Calculated properties

Within DFT-PBEsol, orthorhombic barium dibromide is found to have a volume of the conventional unit cell of 392.9 Å³ and a number of atoms in the cell of 12.
molybdic anhydride (MoO₃) (#26) was studied in r2SCAN+rVV10, where its volume of the conventional unit cell (Z = 2) equals 112.8 Å³ and its volume per atom equals 14.10 Å³.
Within MACE-MPA-0+D3(BJ) (machine-learned potential), GeZrO₄ (#166) (remark: doubtful: it relaxed to a cell whose proportions differ from the given one's by over 8%) is found to have a volume of the conventional unit cell (hexagonal axes) of 184.1 Å³ and a number of formula units Z of 3.
Within DFT-r2SCAN, scheelite scandium orthovanadate is found to have a volume of the conventional unit cell of 251.6 Å³, a number of atoms in the cell of 24 and a volume per atom of 10.48 Å³.
Within DFT-PBEsol, U₂Nb intermetallic (#191) is found to have a volume of the conventional unit cell of 55.37 Å³ and a number of formula units Z of 1.
Within SevenNet-l3i5 (machine-learned potential), ScTaO4 (Cmc21) is found to have a volume of the conventional unit cell of 314.4 Å³, a number of atoms in the cell of 24 and a volume per atom of 13.10 Å³.
Within PET-OMat-S (machine-learned potential), strontium magnesium tungstate (Sr₂MgWO₆) (#87) is found to have a volume of the conventional unit cell (20 atoms) of 257.8 Å³.
Within DFT-r2SCAN, HfTa₂Co₂CuInSnGe (#156) is found to have a volume of the conventional unit cell (9 atoms) of 155.0 Å³ and a volume per atom of 17.22 Å³.
lawrencite (iron dichloride) (#166) was studied in vdW-DF-cx, where its volume of the conventional unit cell (hexagonal axes, 9 atoms) equals 181.1 Å³ and its volume per atom equals 20.12 Å³.
Within DFT-HSE06, Cs₂LiBiCl₆ (cesium lithium bismuth chloride) (#225) is found to have a volume of the conventional unit cell (40 atoms) of 1213 Å³.
Within DFT-r2SCAN, TaSi2 (I4/mmm) is found to have a volume of the conventional unit cell (Z = 2) of 87.48 Å³ and a volume per atom of 14.58 Å³.
SrCaHf₂O₆ (strontium calcium hafnium oxide) (#26) was studied in SevenNet-l3i5 (machine-learned potential), where its volume of the conventional unit cell equals 268.3 Å³ and its number of atoms in the cell equals 20.
Within DFT-HSE06, Sc8AsP3Se4 (R-3m) is found to have a volume of the conventional unit cell (hexagonal axes) of 943.1 Å³ and a number of formula units Z of 3.
Within BLYP, alpha-ZrSi (Pnma) is found to have a volume of the conventional unit cell (Z = 4) of 147.9 Å³.
rubidium monouranate (Rb₂UO₄) (#139) was studied in DFT-HSE06, where its volume of the conventional unit cell (14 atoms) equals 266.0 Å³ and its volume per atom equals 19.00 Å³.
Ba₂S₃ (barium sulfide) (#109) was studied in DFT-r2SCAN, where its volume of the conventional unit cell (20 atoms) equals 583.4 Å³.
Within DFT-PBEsol, LiIr₂Tl intermetallic (#194) is found to have a volume of the conventional unit cell of 131.2 Å³ and a number of formula units Z of 2.
LaYTiO5 (Pnma) was studied in DFT-r2SCAN, where its volume of the conventional unit cell (32 atoms) equals 461.4 Å³.
Ti₂MnCo₃ intermetallic (#65) was studied in DFT-r2SCAN, where its volume of the conventional unit cell (Z = 2) equals 153.6 Å³.
Na2TlFe3O6 (P1) was studied in DFT-r2SCAN, where its volume of the conventional unit cell (Z = 1) equals 191.2 Å³.
Within DFT-PBEsol, GaAl2P2As (Imm2) is found to have a volume of the conventional unit cell of 253.8 Å³ and a number of formula units Z of 2.
Within MACE-MPA-0 (machine-learned potential), Ti5Cu (Cmmm) (remark: doubtful: it relaxed to a cell whose proportions differ from the given one's by over 8%) is found to have a volume of the conventional unit cell of 192.6 Å³ and a number of atoms in the cell of 12.
La₆In₂GaGe (lanthanum indium gallium germanide) (#22) was studied in DFT-r2SCAN, where its volume of the conventional unit cell equals 1208 Å³ and its number of formula units Z equals 4.
Sb₂N₂S₃F₁₂ (#5) was studied in r2SCAN+rVV10, where its volume of the conventional unit cell equals 566.6 Å³ and its number of formula units Z equals 2.